Computed values

tetragonal intermetallic V$_3$W$_2$Al (P4/mmm, #123) by PBEsol -> elastic constant C$_{33}$ 320.9 GPa, elastic constant C$_{44}$ 75.32 GPa, ν (Hill average) 0.316, v$_L$ (polycrystal) 5.545 km/s, isotropic aggregate V$_S$ 2.874 km/s, Debye temperature Θ$_D$ from the average sound velocity 395.7 K